First-principles data

Na4AgCl5 [R-3m] | SevenNet-l3i5 (machine-learned potential) | lowest optical phonon at the zone centre (negative if imaginary) 38.68 cm⁻¹
tetragonal Al3Sc2Au2Zn [P-4m2] | SevenNet-l3i5 (machine-learned potential) | lowest optical phonon at the zone centre (negative if imaginary) 39.34 cm⁻¹
monoclinic MgGa2S2Te2 [C2] | DFT-PBEsol | lowest optical phonon at the zone centre (negative if imaginary) 60.83 cm⁻¹ | mean electronic relative permittivity 7.493 | long-wavelength refractive index (mean over directions) 2.737
wurtzite InAs | DFT-r2SCAN | lowest optical phonon at the zone centre (negative if imaginary) 42.02 cm⁻¹
orthorhombic PbHgTe2 [Pmn2_1], at 1 GPa | DFT-r2SCAN | lowest optical phonon at the zone centre (negative if imaginary) 21.78 cm⁻¹
stannite Cu2HgGeS4 [I-42m], +3.38% shear strain between [001] and [110] | optPBE-vdW | lowest optical phonon at the zone centre (negative if imaginary) 39.22 cm⁻¹
L12 Pt3Pb [Pm-3m] | DFT-HSE06 | lowest optical phonon at the zone centre (negative if imaginary) 84.40 cm⁻¹
tetragonal Sr2IrH5 [I4mm] | DFT-HSE06 | lowest optical phonon at the zone centre (negative if imaginary) 112.5 cm⁻¹
V2TaNbN4 [P3m1] | DFT-PBEsol | lowest optical phonon at the zone centre (negative if imaginary) 58.04 cm⁻¹
tetragonal Sc2Rh4TlAl [P4/mmm] | HSEsol | lowest optical phonon at the zone centre (negative if imaginary) 115.0 cm⁻¹
rhombohedral Cd3HgS2Se2 [R3m] | PET-MAD-S 1.6 (machine-learned potential) | lowest optical phonon at the zone centre (negative if imaginary) 21.53 cm⁻¹
HgIn4Sb4S [R3m] | DFT-r2SCAN | lowest optical phonon at the zone centre (negative if imaginary) 10.83 cm⁻¹
cubic Cs2RbAlCl6 [Fm-3m] | DFT-PBEsol | lowest optical phonon at the zone centre (negative if imaginary) -29.32 cm⁻¹ | mean electronic relative permittivity 2.737 | long-wavelength refractive index (mean over directions) 1.654 | birefringence (extraordinary less ordinary index) 0.000
tetragonal KTaAs2 [I-42d], -0.8% (001) biaxial strain | DFT-r2SCAN | lowest optical phonon at the zone centre (negative if imaginary) 22.40 cm⁻¹
orthorhombic MgScNO [Pmma] | DFT-PBEsol | lowest optical phonon at the zone centre (negative if imaginary) 126.2 cm⁻¹ | mean electronic relative permittivity 5.032 | mean lattice thermal conductivity at 300 K 37.05 W/(m K) | mean lattice thermal conductivity at 300 K with a single isotope of each element 37.77 W/(m K) | long-wavelength refractive index (mean over directions) 2.243
Ca3AuN [Pm-3m], +2.4% uniaxial strain along [001] | optB88-vdW | lowest optical phonon at the zone centre (negative if imaginary) 63.57 cm⁻¹